compound	symmetry	method	result	experiment
Mg4AgAu2	R-3m	DFT-r2SCAN	Ag 4d contribution to N(EF) in states per eV per Ag atom 0.029; Au 5d contribution to N(EF) in states per eV per Au atom 0.032	-
NbMo	Fd-3m	PET-OMAD-S (machine-learned potential)	longitudinal sound velocity vl (polycrystalline) 5.412 km/s; isotropic aggregate VS 2.489 km/s; ΘD (elastic) 329.4 K	Nb0.5Mo0.5 (alloy, bcc, Im-3m): Debye temperature = 380 K (calorimetric)